- LiAcMgPt2 (space group I-4m2): DFT (r2SCAN) ε2 at 3 eV excluding the intraband (Drude) term 11, ε2 at 5 eV excluding the intraband (Drude) term 5.1
- Al3RhNb2 (space group P6_3/mmc, no. 194): DFT (r2SCAN) ε2 at 3 eV excluding the intraband (Drude) term 15, ε2 at 5 eV excluding the intraband (Drude) term 8.0
- Al5Mg7Sr (space group Imm2, no. 44): DFT (r2SCAN) ε2 at 0.5 eV excluding the intraband (Drude) term 144, ε2 at 0.75 eV excluding the intraband (Drude) term 93, ε2 at 1 eV excluding the intraband (Drude) term 67, ε2 at 1.25 eV excluding the intraband (Drude) term 49, ε2 at 1.5 eV excluding the intraband (Drude) term 35, ε2 at 2 eV excluding the intraband (Drude) term 21
- BaMgAg (space group P-62m): DFT (r2SCAN) ε2 at 0.5 eV excluding the intraband (Drude) term 88, ε2 at 0.75 eV excluding the intraband (Drude) term 48, ε2 at 1 eV excluding the intraband (Drude) term 28, ε2 at 1.25 eV excluding the intraband (Drude) term 14, ε2 at 1.5 eV excluding the intraband (Drude) term 17, ε2 at 2 eV excluding the intraband (Drude) term 11
- SnGaInY (space group Pmmm, no. 47): DFT (r2SCAN) ε2 at 0.5 eV excluding the intraband (Drude) term 99, ε2 at 0.75 eV excluding the intraband (Drude) term 60, ε2 at 1 eV excluding the intraband (Drude) term 43, ε2 at 1.25 eV excluding the intraband (Drude) term 34, ε2 at 1.5 eV excluding the intraband (Drude) term 34, ε2 at 2 eV excluding the intraband (Drude) term 28
- Zn3Cr3O8 (space group R-3m): r2SCAN+U ε2 at 3 eV excluding the intraband (Drude) term 0.32, ε2 at 5 eV excluding the intraband (Drude) term 3.4
- In3Pd12Ge (space group P4/mmm, no. 123): DFT (r2SCAN) ε2 at 3 eV excluding the intraband (Drude) term 11, ε2 at 5 eV excluding the intraband (Drude) term 5.5
- Au2Ba2P (space group C2/m, no. 12): r2SCAN+rVV10 ε2 at 0.5 eV excluding the intraband (Drude) term 14, ε2 at 0.75 eV excluding the intraband (Drude) term 8.7, ε2 at 1 eV excluding the intraband (Drude) term 9.1, ε2 at 1.25 eV excluding the intraband (Drude) term 8.9, ε2 at 1.5 eV excluding the intraband (Drude) term 11, ε2 at 2 eV excluding the intraband (Drude) term 12
- ZnTi5Sb3 (space group P6_3/mcm, no. 193): DFT (r2SCAN) ε2 at 0.5 eV excluding the intraband (Drude) term 67, ε2 at 0.75 eV excluding the intraband (Drude) term 49, ε2 at 1 eV excluding the intraband (Drude) term 41, ε2 at 1.25 eV excluding the intraband (Drude) term 26, ε2 at 1.5 eV excluding the intraband (Drude) term 24, ε2 at 2 eV excluding the intraband (Drude) term 15
- Pd3PtGa (space group Pnma): DFT (r2SCAN) ε2 at 0.5 eV excluding the intraband (Drude) term 96, ε2 at 0.75 eV excluding the intraband (Drude) term 75, ε2 at 1 eV excluding the intraband (Drude) term 49, ε2 at 1.25 eV excluding the intraband (Drude) term 35, ε2 at 1.5 eV excluding the intraband (Drude) term 28, ε2 at 2 eV excluding the intraband (Drude) term 21
- Al8YCa3 (space group P3m1, no. 156): DFT (r2SCAN) ε2 at 0.5 eV excluding the intraband (Drude) term 109, ε2 at 0.75 eV excluding the intraband (Drude) term 60, ε2 at 1 eV excluding the intraband (Drude) term 33, ε2 at 1.25 eV excluding the intraband (Drude) term 24, ε2 at 1.5 eV excluding the intraband (Drude) term 19, ε2 at 2 eV excluding the intraband (Drude) term 20
- ZnIr2Hf3 (space group P4/mmm, no. 123): DFT (r2SCAN) ε2 at 3 eV excluding the intraband (Drude) term 11, ε2 at 5 eV excluding the intraband (Drude) term 13
- Ga5Ba5Sb (space group P-6m2, no. 187): DFT (r2SCAN) ε2 at 3 eV excluding the intraband (Drude) term 14, ε2 at 5 eV excluding the intraband (Drude) term 4.7
- SnIn2Ir (space group Cmcm, no. 63): DFT (r2SCAN) ε2 at 3 eV excluding the intraband (Drude) term 19, ε2 at 5 eV excluding the intraband (Drude) term 9.5
- Al2Mg3Sr (space group C2/m, no. 12): DFT (r2SCAN) ε2 at 3 eV excluding the intraband (Drude) term 11, ε2 at 5 eV excluding the intraband (Drude) term 2.2
- In2TiHf9 (space group P4/mmm, no. 123): DFT (r2SCAN) ε2 at 3 eV excluding the intraband (Drude) term 13, ε2 at 5 eV excluding the intraband (Drude) term 8.5
- Rh4Ba3Ge16 (space group I4/mmm, no. 139): DFT (r2SCAN) ε2 at 3 eV excluding the intraband (Drude) term 15, ε2 at 5 eV excluding the intraband (Drude) term 9.1
- NbHf5Si4 (space group P4/m, no. 83): DFT (r2SCAN) ε2 at 0.5 eV excluding the intraband (Drude) term 46, ε2 at 0.75 eV excluding the intraband (Drude) term 31, ε2 at 1 eV excluding the intraband (Drude) term 25, ε2 at 1.25 eV excluding the intraband (Drude) term 21, ε2 at 1.5 eV excluding the intraband (Drude) term 21, ε2 at 2 eV excluding the intraband (Drude) term 18
- Ga2Mo3NbC2 (space group P3m1, no. 156): DFT (r2SCAN) ε2 at 3 eV excluding the intraband (Drude) term 19, ε2 at 5 eV excluding the intraband (Drude) term 9.5
- Al2Ni4La2Ca (space group C2/m, no. 12): DFT (r2SCAN) ε2 at 3 eV excluding the intraband (Drude) term 12, ε2 at 5 eV excluding the intraband (Drude) term 5.1
- Sn4NbHf (space group I4/mcm, no. 140): DFT (r2SCAN) ε2 at 3 eV excluding the intraband (Drude) term 18, ε2 at 5 eV excluding the intraband (Drude) term 12
- ZnNi5Sc6 (space group Cmmm, no. 65): DFT (r2SCAN) ε2 at 0.5 eV excluding the intraband (Drude) term 52, ε2 at 0.75 eV excluding the intraband (Drude) term 23, ε2 at 1 eV excluding the intraband (Drude) term 13, ε2 at 1.25 eV excluding the intraband (Drude) term 8.9, ε2 at 1.5 eV excluding the intraband (Drude) term 5.6, ε2 at 2 eV excluding the intraband (Drude) term 6.6
- Ag4Ba2GeSb3 (space group P-4m2, no. 115): r2SCAN+rVV10 ε2 at 3 eV excluding the intraband (Drude) term 13, ε2 at 5 eV excluding the intraband (Drude) term 7.1
- Pt2YSi2 (space group P4/nmm, no. 129): DFT (r2SCAN) ε2 at 0.5 eV excluding the intraband (Drude) term 42, ε2 at 0.75 eV excluding the intraband (Drude) term 22, ε2 at 1 eV excluding the intraband (Drude) term 19, ε2 at 1.25 eV excluding the intraband (Drude) term 21, ε2 at 1.5 eV excluding the intraband (Drude) term 17, ε2 at 2 eV excluding the intraband (Drude) term 9.7